1. orthorhombic Sc2ZrCo in Imm2, No. 44: DFT-r2SCAN ρλ along the worst axis 33.4 ×10⁻¹⁶ Ω m²
2. Al(111) grown on Sr4As2O(101): r2SCAN+rVV10 shortest nearest-neighbor distance across the interface 2.50 angstrom, interface dipole (ID) 1.96 eV